Within DFT (r2SCAN), AlC3Nb4 MAX phase is found to have a B0 of 226 GPa.
H6Li2O6Sn (space group P21/c) (at T = 300 K) was studied in DFT (r2SCAN), where its force from third-order IFCs as % of that from second-order IFCs at classical thermal displacements equals 21.
Interstitial O in CaZn3O4 (space group Cm) was studied in r2SCAN with HSE06 band edges (remark: further charges may be stable), where its donor level (1+/0) above Ev equals 0.93 eV, its donor level (1+/0) below Ec equals 2.09 eV, its transition level (0/2-) above Ev equals 2.34 eV and its transition level (0/2-) below Ec equals 0.68 eV.
F8Fe5O2 (space group P21) was studied in r2SCAN+U, where its energy above hull (E_hull) equals 37 meV atom⁻¹ and its mass per unit volume equals 4.38 g/cm^3.
Within DFT (r2SCAN), InRhZr (space group P-62m) is found to have a ratio of absorption cross-section to particle volume for a small sphere suspended in water at wavelengths of 400 to 700 nm of 11 μm²/μm³ and a ratio of absorption cross-section to particle volume for a small sphere suspended in water at wavelengths of 700 to 1350 nm of 5.1 μm²/μm³.
C2SbSiZr4 (space group P-6m2) was studied in DFT (r2SCAN), where its ratio of absorption cross-section to particle volume for a small sphere suspended in water at wavelengths of 400 to 700 nm equals 15 μm²/μm³ and its ratio of absorption cross-section to particle volume for a small sphere suspended in water at wavelengths of 700 to 1350 nm equals 6.4 μm²/μm³.
Within DFT (r2SCAN), AlInO3 (space group Pnma) is found to have an elastic stiffness C44 of 123 GPa, an elastic stiffness C55 of 98.4 GPa and an elastic stiffness C66 of 137 GPa.
Within vdW-DF-cx, Y2Pd2In (space group P4/mbm) is found to have an electronic density of states near the Fermi level (within about 0.4 eV) of 0.601 states/eV per atom.
Within SevenNet-l3i5+D3(BJ) (machine-learned potential), a sheet of CdCl2 (space group R-3m) (1 layer) is found to have a cleavage energy Ecl of 0.20 J m-2.
Within r2SCAN+U, CeO6Pu2 (space group P-3m1) is found to have a mean Bader atomic volume of cerium of 14.9 Å3, a mean Bader atomic volume of plutonium of 15.2 Å3 and a mean Bader atomic volume of oxygen of 12.3 Å3.
AuBiCuIn (space group P3m1) was studied in PET-MAD-S 1.6 (machine-learned potential), where its Hill-averaged shear modulus GH equals 22.14 GPa, its Young's modulus (Voigt–Reuss–Hill average) equals 60.79 GPa, its elastic stiffness c11 equals 104.3 GPa, its elastic stiffness c12 equals 74.08 GPa, its elastic stiffness c13 equals 57.50 GPa and its elastic stiffness c33 equals 129.0 GPa.
Within DFT (r2SCAN), Al6Cu5NiS2Se10 (space group Pmm2) (remark: the magnetic order is undecided) is found to have a magnetic moment per atom of 0.04 μB per atom.
CdLiO4P (space group Pna21) was studied in DFT (r2SCAN), where its bulk-to-shear modulus ratio equals 2.23, its longitudinal acoustic velocity equals 5.34 km/s, its shear sound velocity equals 2.83 km/s, its Debye velocity equals 3.16 km/s, its Debye temperature equals 416 K and its minimal lattice thermal conductivity (k_min) equals 1.2 W m⁻¹ K⁻¹.
Within r2SCAN+rVV10, C4H12N2O13Si6 (space group C2/c) is found to have a conduction-band mass along the layers of 0.63 m0, a density of states effective mass for electrons of 0.67 m0, an effective density of states in the conduction band at room temperature of 1.4e+19 cm^-3, a CB1–CB2 separation of 0.00 eV, an effective hole mass of 13 m0 and an in-plane hole effective mass m*h,∥ of 9.2 m0.
MgO20Ti11 (space group Cm) was studied in r2SCAN+U, where its elastic stiffness C11 equals 298 GPa, its elastic stiffness C12 equals 124 GPa, its elastic stiffness C13 equals 142 GPa, its elastic stiffness C22 equals 283 GPa, its elastic stiffness C23 equals 95.7 GPa and its elastic stiffness C33 equals 277 GPa.
Within HSE06+SOC, p-type transport in BiRhS (space group P213) is found to have a largest ratio of power factor to scattering time at room temperature of 15 ×10¹⁰ W/(m K² s), a largest ratio of power factor to scattering time at 600 K of 40 ×10¹⁰ W/(m K² s) and a largest ratio of power factor to scattering time at 900 K of 59 ×10¹⁰ W/(m K² s).
P-type transport in elpasolite AlH6LiNa2 was studied in r2SCAN+SOC, where its absolute Seebeck coefficient S(T = 900 K) at doping level N = 1e+18 cm⁻³ equals 714 μV K⁻¹, its absolute Seebeck coefficient S(T = 900 K) at doping level N = 1e+19 cm⁻³ equals 516 μV K⁻¹, its absolute Seebeck coefficient S(T = 900 K) at doping level N = 1e+20 cm⁻³ equals 320 μV K⁻¹ and its absolute Seebeck coefficient S(T = 900 K) at doping level N = 1e+21 cm⁻³ equals 144 μV K⁻¹.
The V_F defect in orthorhombic CaF2 (Wyckoff position 4c at (0.48, 0.25, 0.84)) was studied in hybrid DFT (HSE06), where its donor level (1+/0) above Ev equals 7.52 eV, its donor level (1+/0) below Ec equals 2.50 eV, its acceptor level (0/1-) above Ev equals 8.47 eV and its acceptor level (0/1-) below Ec equals 1.55 eV.
Within DFT (r2SCAN), CoCuFe2N (space group P4/mmm) is found to have a dip position in the reflection spectrum of 420 nm and a reflectance R(λ_dip) of 42 %.
Within DFT (r2SCAN), inverse Heusler CoFe2Ti is found to have a heat of formation of -0.21 eV/atom.
CaIr2La (space group Fm-3m) was studied in DFT (r2SCAN), where its mean atomic volume equals 21.3 Å³ per atom.
ordered In0.4Ga0.4Al0.2P (space group I-4m2) (keeping the In2Ga2AlAs5 lattice) was studied in hybrid DFT (HSE06), where its calculated minimum direct band gap equals 1.460 eV.
the (010) GaLiMgP2 surface (space group Fdd2) was studied in DFT (r2SCAN), where its surface energy σ equals 0.73 J m-2.
Within DFT (r2SCAN), AlC2ZnZr4 (space group P-6m2) is found to have an ωp of 3.71 eV, an rms Fermi velocity ⟨v_F²⟩^(1/2) of 3.59 ×10⁵ m/s, a figure of merit ρ0λ of 16.1 ×10⁻¹⁶ Ω m², an ωp,min of 1.74 eV, a largest principal plasma frequency of 4.37 eV and an electrical resistivity times electron mean free path (ρ·λ) for transport along the best axis of 11.8 ×10⁻¹⁶ Ω m².
the GdScO3(001) [Pnma]/AlInP2(100) [P-4m2] [zincblende (110)] interface was studied in r2SCAN+rVV10, where its interface separation energy equals 2.10 J m-2, its shortest nearest-neighbour distance across the interface equals 1.79 angstrom and its potential step due to the interface dipole equals -1.56 eV.
Within DFT (r2SCAN), a statistically disordered mixed crystal of InxAl1−xN (x = 0.367) (space group P63mc) is found to have a heat of mixing of 65.6 meV atom⁻¹, a regular-solution interaction parameter of 0.565 eV per shared site, a mass per unit volume of 5.01 g/cm^3 and a V/V_Vegard − 1 of -0.2 %.
Within DFT (r2SCAN), Pt2SnY (space group P63/mmc) is found to have a number of electrons in occupied 5p states per Sn atom of 2.8 and an occupied Sn 5p band center relative to the Fermi level of -3.63 eV.
TiAu4 (space group I4/m) was studied in DFT (r2SCAN), where its elastic stiffness C16 equals -1.6 GPa.
Within HSE12s+SOC, CCu2Ti2 (space group R-3m) is found to have a calculated band-gap energy of 0.00 eV.
GeP (space group R-3m) was studied in r2SCAN+rVV10, where its g(EF) equals 0.032 per eV per atom.
Within r2SCAN with HSE06 band edges, the Cu_i defect in chalcopyrite CuInS2 (space group I-42d) (under the most favorable growth conditions for the defect) is found to have an E_form at the VBM (q = +1) of 0.57 eV and an E_form at the VBM (q = 0) of 1.76 eV.
CaTaAsO6 (space group P-31c) was studied in DFT (r2SCAN), where its number of electrons in occupied 2p states per O atom equals 5.0 and its O 2p-band center vs. VBM (occupied states) equals -2.06 eV.